compound & space group & system & functional & remark & result \\
\hline
Ca$_{2}$Cu$_{2}$Ge & C2/c & - & DFT-r2SCAN & - & calculated band gap 0.00 eV \\
Sr$_{4}$FeRuO$_{8}$ & Cmmm & - & r2SCAN+U & - & rms displacement at 298 K (Ru, a) 0.051 Å; rms displacement at 298 K (Ru, b) 0.060 Å; rms displacement at 298 K (Ru, c) 0.051 Å; rms displacement at 298 K (O, a) 0.094 Å; rms displacement at 298 K (O, b) 0.088 Å; rms displacement at 298 K (O, c) 0.095 Å \\
TiSe$_{2}$ contact to 1L-MoTe$_{2}$ & - & - & r2SCAN+rVV10 & - & unrelaxed work of separation 0.331 J/m²; spacing 3.40 Å; work function of the contact 5.52 eV; change of vacuum level on adding the sheet -0.444 eV \\
Ni$_{2}$CoTeO$_{6}$ & R3 & calculated at 600 K & r2SCAN+U & - & lattice thermal conductivity within one 100 nm grain (a) 3.7 W/(m K); lattice thermal conductivity within one 100 nm grain (b) 3.7 W/(m K); lattice thermal conductivity within one 100 nm grain (c) 3.5 W/(m K) \\
MgPt$_{3}$Ga$_{3}$ & R-3 & - & DFT-r2SCAN & - & states at the Fermi level 0.26 per eV per atom \\
NiMn$_{2}$Ti$_{3}$(PO$_{4}$)$_{6}$ & R3 & - & r2SCAN+U & - & electron effective mass 40.00 m_e \\
WFeCo & Imma & - & DFT-r2SCAN & - & states at the Fermi level per eV per atom of its element (W 5d) 1.22; states at the Fermi level per eV per atom of its element (Fe 3d) 0.79; states at the Fermi level per eV per atom of its element (Co 3d) 1.10 \\
C$_{12}$H$_{20}$N$_{2}$O$_{5}$ & P-1 & - & r2SCAN+rVV10 & - & nearest neighbours (H–O) 0.98 Å; nearest neighbours (H–N) 1.02 Å; nearest neighbours (C–H) 1.08 Å; nearest neighbours (C–O) 1.25 Å; nearest neighbours (C–N) 1.32 Å \\
Hg$_{2}$P$_{2}$Se$_{6}$ & C2/c & nitrogen-for-selenium substitution (NSe), at (0.13, 0.2, 0.61), Wyckoff 8f & r2SCAN+rVV10 with HSE06 band edges & further charges may be stable & transition level above valence band (0/-1) 0.42 eV; transition level below conduction band (0/-1) 1.47 eV \\
Sr2CaAu4Sn3 & P-4m2 & - & DFT-r2SCAN & - & calculated band gap with spin-orbit coupling 0.00 eV \\
MgLa$_{2}$Zn$_{3}$Al$_{4}$ & P-4m2 & - & PET-MAD-S 1.6 (machine-learned potential) & - & volume 20.5 Å³/atom \\
ordered Ta$_{1.5}$Nb$_{0.5}$Co & Fmm2 & - & MS0 & - & volume 15.0 Å³/atom \\
orthorhombic-I ZrO$_{2}$ & Pbca & sulfur-for-oxygen substitution (SO), Wyckoff position 8c at (0.13, 0.71, 0.37), growth conditions giving the defect its lowest formation energy & r2SCAN with HSE06 band edges & further charges may be stable & formation energy with Fermi level at valence band top (charge +4) -4.95 eV; formation energy with Fermi level at valence band top (charge +3) -2.62 eV; formation energy with Fermi level at valence band top (charge +2) -1.70 eV; formation energy with Fermi level at valence band top (charge +1) 0.48 eV; formation energy with Fermi level at valence band top (charge 0) 2.10 eV \\
Ti$_{4}$SnSiC$_{2}$ & P-6m2 & - & PET-OMat-S (machine-learned potential) & - & elastic constant C44 113.9 GPa; Poisson's ratio (Hill average) 0.220; longitudinal speed of sound in a polycrystal 7.253 km/s; transverse speed of sound in a polycrystal 4.345 km/s; elastic Debye temperature 593.7 K \\
La$_{3}$Rh$_{2}$In$_{4}$ & P-6 & - & DFT-r2SCAN & - & states at the Fermi level per eV per atom of its element (La 5d) 0.60; states at the Fermi level per eV per atom of its element (La 4f) 0.075; states at the Fermi level per eV per atom of its element (Rh 4d) 0.39; states at the Fermi level per eV per atom of its element (In 5s) 0.026; states at the Fermi level per eV per atom of its element (In 5p) 0.49 \\
C$_{5}$H$_{4}$N$_{2}$O$_{2}$ & P2$_{1}$/m & pressurized to 1 GPa & PET-OMAD-S+D3(BJ) (machine-learned potential) & - & lowest optical phonon at the zone centre (negative if imaginary) 50.51 cm⁻¹ \\